DFT results

Cu2SiSe3 in Cc; r2SCAN+rVV10; unit cell volume (24 atoms) 489.4 Å³
GeI₂ in R3̄m, #166; r2SCAN+D4; cell volume (hexagonal axes) 328.2 Å³; number of atoms in the cell 9
Ta2Cu2C in R-3m; BEEF-vdW; volume of the conventional unit cell (hexagonal axes, 15 atoms) 210.1 Å³
WGa₈ in I4/mmm, #139; MACE-MPA-0 (machine-learned potential); cell volume V (Z = 2) 310.1 Å³
InBi in P4/nmm, #129; r2SCAN+rVV10; unit cell volume (4 atoms) 115.8 Å³
tetradymite-type Sb₂SeTe₂; PBE+D3(BJ); conventional cell volume (hexagonal axes) 442.6 Å³; number of formula units Z 3
MgZn₂AlN₃ in P2/m, #10; r2SCAN meta-GGA; conventional cell volume 158.8 Å³; number of formula units Z 2; volume per atom 11.34 Å³
NaNO₂ in Imm2, #44; PBE+D4; unit-cell volume (8 atoms) 108.5 Å³; volume per atom 13.57 Å³
SrGeN2 in P4/nmm; AM05; volume of the conventional unit cell (Z = 2) 113.3 Å³; volume per atom 14.16 Å³
Li₃In in Fm3̄m, #225; MACE-MPA-0 (machine-learned potential); unit cell volume (Z = 4) 300.5 Å³; volume per atom 18.78 Å³
Au₅In in P6̄2m, #189; PET-MAD-S 1.6 (machine-learned potential); unit-cell volume (6 atoms) 110.5 Å³
MgZr₅Sb₂ in P4̄m2, #115; r2SCAN+rVV10; unit cell volume (8 atoms) 174.8 Å³
MnNi₂Be in P4/mmm, #123; r2SCAN meta-GGA; unit cell volume 40.92 Å³; number of formula units Z 1; volume per atom 10.23 Å³
Si₂GeSn in P4̄m2, #115; r2SCAN meta-GGA; unit cell volume 96.88 Å³; number of formula units Z 1
ZrWO5 in Pbcm; r2SCAN+rVV10; unit cell volume (28 atoms) 355.3 Å³
CdSiN₂ in I4̄2d, #122; vdW-DF; unit cell volume 200.4 Å³; number of atoms in the cell 16; volume per atom 12.53 Å³
Ga2SSe2 in Imm2; optB88-vdW; volume of the conventional unit cell 243.9 Å³; number of formula units Z 2; volume per atom 24.39 Å³
Al₄Se₅S in Cm, #8; GGA-PBEsol (remark: doubtful: it relaxed to a cell whose proportions differ from the given one's by over 8%); volume of the unit cell 482.3 Å³; number of atoms in the cell 20
InAlN₂ in Pmc2₁, #26; r2SCANh; cell volume V 101.3 Å³; number of formula units Z 2
CaRh₂In₉ in P6/mmm, #191; r2SCAN meta-GGA; unit-cell volume (Z = 1) 286.0 Å³
CaBi₂SiO₆ in Cmc2₁, #36; r2SCAN meta-GGA; unit cell volume (40 atoms) 576.0 Å³
SnZrO₃ in Pm3̄m, #221; GGA-PBE; cell volume 72.85 Å³; number of formula units Z 1
BaZrSi₂O₇ in C2, #5; r2SCAN+D3(BJ); volume of the conventional unit cell 294.2 Å³; number of atoms in the cell 22
CoNi₄ in I4/m, #87; GGA-PBEsol; unit cell volume 103.7 Å³; number of formula units Z 2